Computed values

Crystal; Space group; Method; Remark; Cell volume V [Å³]; Number of formula units Z; Volume per atom [Å³]
Mn4Pd3Ni; I4/mmm; MACE-MPA-0 (machine-learned potential); doubtful: it relaxed to a cell whose proportions differ from the given one's by over 8%; 233.5; 2; 14.59